Within r2SCANh, CuZn3Ni36O40 (P-1, no. 2) is found to have an atomic volume of 9 Å^3/atom.
Hf3Ru (Immm, no. 71) was studied in r²SCAN, where its mean net atomic charge of Hf from Bader analysis equals 0.72 e and its mean net atomic charge of Ru from Bader analysis equals -2.15 e.
Within r2SCAN+rVV10 with HSE06 band edges, the point defect V_Mg in Cu2MgSnTe4 (I-4, no. 82) (Δμ at the growth limit of lowest defect ΔHf) (remark: further charges may be stable) is found to have a formation energy (EF = Eg/2) of 0.92 eV.
Within r2SCAN+rVV10 shifted to the HSE06 gap, Rb2Cr2US6 (C2/m) is found to have a refractive index in the long-wavelength limit of 2.34, an electronic part of the relative permittivity (εel) of 5.45, an optical constant n at 589 nm of 2.53, a birefringence Δn at long wavelengths of 0.288, a Δn(589 nm) of 0.503 and a direct absorption onset at α = 1 μm⁻¹ of 1.98 eV.